First-principles data

1. SrY2Ag2Au in I4mm, No. 107: r²SCAN+SOC unit cell volume 600.2 Å³, number of atoms in the cell 24